Computed values

We ran DFT (r2SCAN) on Cu2InF6 (#58) and found that its n-type DOS effective mass is 12 m₀, its 300 K effective density of conduction-band states NC is 1e+21 cm^-3, its energy offset of the next same-spin conduction band is 0.00 eV, its separation between Ec↑ and Ec↓ is 0.57 eV, its hole effective mass is 12 m₀ and its m*_DOS,h is 10 m₀.
We ran DFT (LDA) on As2S2Te (#160) (lattice fixed to that of Sb2S2Te) and found that its calculated electronic band gap is 0.34 eV.